Compound & Space group & Case & Theory & Result \\
\hline
LaPd$_4$In$_8$ & No. 139 & - & r2SCAN meta-GGA & main component V$_{zz}$ of the EFG tensor at La 5.73 ×10²¹ V/m²; asymmetry parameter of the electric field gradient at La 0.00; magnitude of C$_Q$(La) 28.5 MHz; highest La NQR frequency 6.12 MHz; main component V$_{zz}$ of the EFG tensor at Pd -4.34 ×10²¹ V/m²; asymmetry parameter of the electric field gradient at Pd 0.14 \\
Ca$_3$Cu$_2$In$_9$ & No. 71 & - & r2SCAN meta-GGA & unscreened Drude ħω_p 4.34 eV; smallest principal Drude plasma energy ħω_p 3.74 eV; lowest volume plasmon energy E$_p$ 11.66 eV; plasmonic quality factor −ε$_1$/ε$_2$ at 633 nm 0.14; solar absorptance α$_s$ (opaque) 34 %; daylight transmittance of a 10 nm film 17 % \\
SrZrGe$_2$O$_7$ & No. 5 & temp. 300 K & r2SCAN meta-GGA & κ$_{ph}$ ∥ a 2.7 W/m·K; lattice thermal conductivity κ$_l$ in the b direction 2.0 W/m·K; c-axis phonon thermal conductivity k$_{ph}$ 3.1 W/m·K \\
Na3SbO4 & P2/c & electrons & HSE06 with spin–orbit coupling & S (900 K, doping 1e+18 cm⁻³) -520 uV/K; S (900 K, doping 1e+19 cm⁻³) -324 uV/K; S (900 K, doping 1e+20 cm⁻³) -145 uV/K \\